V<sub>2</sub>Pd<sub>3</sub>Au<sub>3</sub> (#69) | MACE-MPA-0 (machine-learned potential) | volume: 16 Å^3/atom
Ga2Al5N7 (C2/m), (100) surface, 9.1 Å film | r²SCAN+D3(BJ)+SOC (remark: doubtful: the cells may differ in a second way, such as a distortion that only some of them made, so their differences needn't come from the stated change) | theoretical energy band gap: 2.5 eV
MoI<sub>3</sub> (#193), temperature: 300 K | r²SCAN+U+rVV10 | median group velocity of heat-carrying phonons along the direction of highest thermal conductivity: 2.0 km/s | median relaxation time of heat-carrying phonons along the highest-κ direction: 12 ps
L12 NbRu3 (Pm-3m) | GGA-PBEsol | magnetization M: 0.0 μB/atom
Hg<sub>3</sub>Se<sub>2</sub>Cl<sub>2</sub> (#199) | r²SCAN+rVV10 | formation enthalpy: -0.6 eV per atom
TaNb<sub>2</sub>Se<sub>4</sub> (#12) | r²SCAN | formation enthalpy: -0.9 eV per atom
MnCo<sub>2</sub>Ru (#123) | r²SCAN + spin-orbit coupling | orbital magnetic moment of cobalt with spins along c: 0.074 μB | m<sub>L</sub>(Co) with spins along the a direction: 0.078 μB
P-421c Pd4S(100) on Pbcn CaNb2O6(100) | r²SCAN+rVV10 (remark: this method failed a lab check: work of separation) | W<sub>sep</sub>: 1.24 J m⁻²